Simulation summary

## ScCoPdSn [P4/nmm], (100) surface
r2SCAN results
specific surface energy: 1.4 J m-2

## Ca3Mg7Ir4 [C2/m]
r2SCAN results
width of the energy range where the principal components of Re ε differ in sign: 0.00 eV
interband ε2 averaged over 800–2500 nm: 41

## Mg16IrAl12 [R3m]
r2SCAN results
ρ × λ (worst axis): 25.5 ×10⁻¹⁶ Ω m²

## rock-salt chromium(III) nitride
HSEsol results
single-crystal elastic constant C33: 681 GPa
single-crystal elastic constant C44: 179 GPa
single-crystal elastic constant C66: 179 GPa

## calcium difluoride (CaF2) [No. 225], La on the Ca site, in the growth environment that most promotes this defect
r2SCAN with HSE06 band edges results
remark: further charges may be stable
formation energy ΔEf with the Fermi level at the center of the bandgap: -2.18 eV

## WPd6Al [No. 123]
r2SCAN results
Vzz(W): 3.56 ×10²¹ V/m²
electric field gradient asymmetry η at the tungsten nucleus: 0.00
Vzz(Al): 0.01 ×10²¹ V/m²

## K2Ce2InS6 [C2/m]
r2SCAN+rVV10 results
dNN(In–S): 2.62 Å
dNN(Ce–S): 2.77 Å
dNN(K–S): 3.18 Å

## NbMoPd6 [Pmm2]
r2SCAN results
E_f: -0.2 eV/atom

## LuCuO2 [No. 166], T = 600 K
r2SCAN results
lattice contribution to the thermal conductivity parallel to a: 7.9 W/m-K
κL,b: 7.9 W/m-K
phonon thermal conductivity parallel to c: 9.1 W/m-K

## FeSeS [No. 31], T = 300 K
r2SCAN results
heat-carrier mean free path (median): 62 nm
median group velocity vg of the heat carriers: 3.6 km s⁻¹
median lifetime of the phonons responsible for heat conduction: 16 ps

## Ni2Co3Ru5 [No. 38], ordered Amm2 structure with 60% unlike-atom pairs
PBEsol+DMFT results
maximum long-time d-shell magnetic moment in the paramagnetic phase: 0.613 μ_B
maximum equal-time d-shell moment: 1.593 μ_B
quasiparticle mass enhancement: 1.580

## Ba2Pt6GeSb [No. 166]
r2SCAN results
real part of the relative permittivity at 633 nm: 2.6
ε″(633 nm): 15

## SrNiZn3 [No. 63]
r2SCAN results
R at λ = 450 nm: 54 %
R at λ = 550 nm: 56 %
R at λ = 633 nm: 59 %
R at λ = 650 nm: 60 %

## MgZn7Si4 [P-43m]
HISS results
highest zone-center phonon frequency of the computed cell: 343.7 1/cm
Mg2Si–Zn2Si mixing energy (Fm-3m endmembers as reference): 7.432 meV/atom

## ZrFeB4 [No. 55]
r2SCAN results
ρ × λ (worst axis): 37.9 ×10⁻¹⁶ Ω m²

## SrBiO3 [No. 148]
r2SCAN results
dNN(Bi–O): 2.25 Å
dNN(Sr–O): 2.48 Å

## La4PNTe2 [No. 10]
r2SCAN+rVV10 results
shear elastic modulus: 40.3 GPa
E: 103 GPa
Poisson ratio (ν): 0.27
density ρ: 6.38 g/cc
hydrostatic bulk modulus: 75.3 GPa
universal anisotropy index (5G_V/GR + KV/KR − 6): 0.91

## SnTaO3 [No. 5], N on the O site, 4c position, (x, y, z) = (0.14, 0.03, 0.33), growth chemical potentials minimizing the defect's E_form
r2SCAN with HSE06 band edges results
formation energy ΔEf with the Fermi level at the center of the bandgap: 1.05 eV

## Ca3Sc3Si2TaO14 [No. 150]
HSE06 results
remark: doubtful
mh* (harmonic average over directions): 4.160 mₑ

## Mg30ZnCrO32 [No. 123]
r2SCAN+U results
shear elastic modulus: 122 GPa
E: 295 GPa
Poisson ratio (ν): 0.21
density ρ: 3.77 g/cc
hydrostatic bulk modulus: 167 GPa
universal anisotropy index (5G_V/GR + KV/KR − 6): 0.33

## Sr4Te2BrCl3 [No. 8]
r2SCAN results
ε(0): 9

## Fe5GaAl4 [No. 123]
r2SCAN results
largest atomic magnetic moment: 2.53 μ_B
spontaneous magnetization: 0.00 T
abs((N_↑ − N_↓)/(N_↑ + N_↓)) at EF: 0.00 %
energy of the lowest non-ferromagnetic order relative to the ferromagnetic state: -119 meV per magnetic atom

## Ca3LaRh8 [No. 160]
r2SCAN results
R at λ = 450 nm: 54 %
R at λ = 550 nm: 65 %
R at λ = 633 nm: 73 %
R at λ = 650 nm: 73 %

## film of Pt2Ge3(100) (Pnma) on Ru4Si3(001) (Pnma)
r2SCAN+rVV10 results
work of separation per unit area: 3.13 J m-2
shortest interfacial contact distance: 2.36 Å
contact potential: 0.20 eV

## Zr4AgZn [P4/mmm], neutral Zn-on-Zr antisite (13-fold site), 24-atom cell, from the pure elements
SevenNet-l3i5 (machine-learned potential) results
E_f: 0.5 eV

## Sc2AuZn16 [No. 160]
r2SCAN results
unscreened plasma energy of the conduction electrons: 3.82 eV
lowest plasmon energy ħω_pl: 12.63 eV
solar absorptance αs (opaque): 36 %
daylight transmission at 10 nm thickness: 18 %
width of the energy range where the principal components of Re ε differ in sign: 0.00 eV
interband ε2 averaged over 800–2500 nm: 50

## SrNi2F6 [P-31m]
Boltzmann equation in r2SCAN+U results
proportion of κ_lat carried by intermode tunnelling at 300 K calculated with r2SCAN+U: 6.59 %
mean relative phonon linewidth at 300 K (r2SCAN+U): 2.6 %

## gamma1-Cr5Al8
r2SCAN results
PDOS(EF) of chromium 3d orbitals per eV per atom of Cr: 0.56
PDOS(EF) of aluminum 3p orbitals per eV per atom of Al: 0.13

## Sc6AuAl3 [P21/m]
r2SCAN results
spontaneous magnetization: 0.061 T
P(EF): 8 %

## Y6CP2Te3 [No. 12]
r2SCAN results
elastic tensor component C44: 60.3 GPa
elastic tensor component C55: 61.6 GPa
elastic tensor component C66: 55.3 GPa
elastic tensor component C15: -16.5 GPa
elastic tensor component C25: 16.6 GPa
elastic tensor component C35: 0.3 GPa

## Ba2NF [No. 227]
r2SCAN results
elastic tensor component C11: 96.6 GPa
elastic tensor component C12: 31.9 GPa
elastic tensor component C44: 24.7 GPa

## Ba3MnS5 [I4/mcm]
r2SCAN+rVV10 results
remark: may be too low, without LO-TO splitting
highest lattice vibrational frequency: 462 1/cm